Q: What does PBEsol+DMFT give for TiVO4 (space group #65)?
A: The electronic specific heat coefficient is 59.034 mJ/(mol K²).